DFT (r2SCAN) run on Al2 Ga1 Y2 (C2/m) finished: net spin moment = 0.1 μ_B/atom